First-principles data

| Compound | Space group | Method | Remark | Result |
|---|---|---|---|---|
| NiVBi2O8 | Imm2 | r²SCAN | - | magnetic moment 0.00 μB per formula unit |
| olivine-type beryllium aluminate | - | r2SCAN+rVV10 | - | net moment 0.00 μB/formula unit |
| Dy3Ag3Si2Ge | P-62m | PBEsol | another spin order may be lower | net magnetic moment 14.45 μB per formula unit |
| Na2NiO2 | P-3m1 | TASK | another spin order may be lower | magnetic moment 1.35 μB per formula unit |